{"compound": "Rb3TeF", "space_group": "Pm-3m", "method": "G₀W₀@r²SCAN", "calculated electronic energy gap E_g in the G0W0 approximation [eV]": 4.37}